Calculated properties

compound	space group	case	functional	remark	result
double perovskite Ba2ZnMoO6	-	Eu incorporated on the Ba sublattice (EuBa)	r²SCAN with HSE06 band edges	further charges may be stable	unpaired electron count at charge +1 6; unpaired electron count at charge 0 7
C12H16CaK2N12O16	C2/m	La on Ca's site	r²SCAN+rVV10 with HSE06 band edges	further charges may be stable	unpaired electron count at charge +1 0.00; unpaired electron count at charge 0 1
SrLaAgSe2S	Cmcm, orthorhombic	vacant Sr site (VSr)	r²SCAN+rVV10 with HSE06 band edges	-	unpaired electron count at charge -1 1; unpaired electron count at charge -2 0.00
K2Na4Be2O5	P42/mnm	O vacancy, site 2a at 0 0 0	r²SCAN with HSE06 band edges	further charges may be stable	unpaired electron count at charge +2 0.00; unpaired electron count at charge +1 1; unpaired electron count at charge 0 0.00
ScAlO3 perovskite	Pnma, orthorhombic	native Al interstitial (Al_i)	r²SCAN with HSE06 band edges	further charges may be stable	unpaired electron count at charge +3 0.00; unpaired electron count at charge +2 1
Ag3BiO3	I4_1, tetragonal	native O interstitial (O_i)	r²SCAN with HSE06 band edges	further charges may be stable	unpaired electron count at charge 0 0.00; unpaired electron count at charge -1 1; unpaired electron count at charge -2 0.00
ordered Ga0.5Al1.5O3	P-1, triclinic	Cl incorporated on the O sublattice (ClO), 2i Wyckoff site with reduced coordinates (0.12, 0.83, 0.67)	r²SCAN with HSE06 band edges	further charges may be stable	unpaired electron count at charge +1 0.00; unpaired electron count at charge 0 1
SrSc2O4	Pnma	N on O's site, site 4c at 0.29 0.25 0.84	r²SCAN with HSE06 band edges	-	unpaired electron count at charge +3 0.00; unpaired electron count at charge +2 1; unpaired electron count at charge +1 2; unpaired electron count at charge 0 1; unpaired electron count at charge -1 0.00